Computed values

orthorhombic magnesium germanium nitride in Pna21, no. 33, temperature: 300 | Boltzmann equation in the hybrid HSE06 | mean lattice thermal conductivity in HSE06 at 300 K: 67.5 W/(m K) | lattice thermal conductivity in its worst direction at 300 K by the Boltzmann equation in HSE06: 65.09 W/(m K) | ratio of the best direction's lattice thermal conductivity to the worst's at 300 K by the Boltzmann equation in HSE06: 1.09 | mean width of the phonons, as a share of their frequency, at 300 K by the Boltzmann equation in HSE06: 0.41 % | share of the lattice thermal conductivity that is tunnelling between modes at 300 K by the Boltzmann equation in HSE06: 0.36 %
MgGa2GeN4 in Pmn21, no. 31, temperature: 300 | Boltzmann equation in the hybrid HSE06 | mean lattice thermal conductivity in HSE06 at 300 K: 94.5 W/(m K) | lattice thermal conductivity in its worst direction at 300 K by the Boltzmann equation in HSE06: 91.40 W/(m K) | ratio of the best direction's lattice thermal conductivity to the worst's at 300 K by the Boltzmann equation in HSE06: 1.06 | mean width of the phonons, as a share of their frequency, at 300 K by the Boltzmann equation in HSE06: 0.43 % | share of the lattice thermal conductivity that is tunnelling between modes at 300 K by the Boltzmann equation in HSE06: 0.17 %